Computed values

With r²SCAN, we obtain for monoclinic GaInK$_2$S$_4$ (C2/c, #15) a cell volume V of 1706 Å³, a number of formula units Z of 8 and a volume per atom of 26.66 Å³.
Calculations on monoclinic Sn$_2$OI$_2$ (C2/m, #12) with HSE06 yield a cell volume V of 670.2 Å³ and a number of formula units Z of 4.
With PET-OMat-S (machine-learned potential), we obtain for cubic Ni$_3$PdS$_4$ (P$\bar{4}$3m, #215) a cell volume V of 133.1 Å³ and a number of formula units Z of 1.
Calculations on orthorhombic V$_2$NbSi (Ama2, #40) with r2SCAN+SOC yield a cell volume V (Z = 4) of 225.7 Å³.
With LDA, we obtain for monoclinic Al$_4$AsN$_3$ (Cm, #8) a cell volume V of 204.6 Å³ and a number of formula units Z of 2.
With PET-MAD-S 1.6+D3(BJ) (machine-learned potential), we obtain for rhombohedral ZrRb$_2$Cl$_6$ (R$\bar{3}$, #148) a cell volume V (hexagonal axes, 27 atoms) of 771.3 Å³ and a volume per atom of 28.57 Å³.
Calculations on rhombohedral Mg$_4$S$_2$SeTe (R3m, #160) with PET-OMAD-S (machine-learned potential) yield a cell volume V (hexagonal axes) of 620.9 Å³ and a number of formula units Z of 3.
Calculations on KAgHgS2 (P1) with SevenNet-0 (machine-learned potential) yield a cell volume V of 573.7 Å³ and a number of atoms in the cell of 20.
Calculations on rhombohedral AgAsSe$_2$ (R$\bar{3}$m, #166) with SCAN yield a cell volume V (hexagonal axes) of 254.9 Å³ and a number of formula units Z of 3.
Calculations on tetragonal Zr$_2$Si$_2$TeSe (P4mm, #99) with PBEsol yield a cell volume V of 117.1 Å³ and a number of atoms in the cell of 6.
Calculations on rhombohedral Al$_8$C$_3$N$_4$ (R$\bar{3}$m, #166) with r²SCAN yield a cell volume V (hexagonal axes, Z = 3) of 495.0 Å³.
Calculations on MgTe (Fm-3m) with PET-OMAD-S+D3(BJ) (machine-learned potential) yield a cell volume V of 195.8 Å³, a number of atoms in the cell of 8 and a volume per atom of 24.48 Å³.
With r²SCAN, we obtain for SrPtIn4 (Cmcm) a cell volume V of 591.1 Å³ and a number of formula units Z of 4.
Calculations on tetragonal SnCdLa$_2$O$_6$ (P4/mmm, #123) with PBEsol yield a cell volume V (10 atoms) of 141.5 Å³ and a volume per atom of 14.15 Å³.
With r²SCAN, we obtain for monoclinic Ca$_4$H$_8$N$_2$ (Cm, #8) a cell volume V (28 atoms) of 332.6 Å³.
Calculations on rock-salt LiCl with PBE+D3 yield a cell volume V of 131.4 Å³ and a number of atoms in the cell of 8.